copper tin phosphide Cu4SnP10 (R3m); r2SCAN; rate of change of the band gap with pressure -59.6 meV/GPa; computed band-gap deformation potential dE_g/d ln V 3.92 eV; computed aV (lowest direct gap) 2.34 eV; hydrostatic bulk modulus 65.8 GPa
lanthanum silver fluoride LaAgF4 (P4/mmm); r2SCAN; rate of change of the band gap with pressure -11.2 meV/GPa; computed band-gap deformation potential dE_g/d ln V 0.81 eV; computed aV (lowest direct gap) 0.82 eV; hydrostatic bulk modulus 71.9 GPa
yttrium copper oxide YCuO3 (Pnma); r2SCAN; rate of change of the band gap with pressure -5.1 meV/GPa; computed band-gap deformation potential dE_g/d ln V 0.66 eV; hydrostatic bulk modulus 129 GPa
strontium bismuth oxide Sr5Bi2O2 (P4/mmm); r²SCAN+rVV10; rate of change of the band gap with pressure -9.0 meV/GPa; computed band-gap deformation potential dE_g/d ln V 0.43 eV; computed aV (lowest direct gap) 0.43 eV; hydrostatic bulk modulus 47.5 GPa